InTaO4 [C2, No. 5] was studied in MACE-MPA-0 (machine-learned potential), where its formation energy equals -2.5 eV/atom.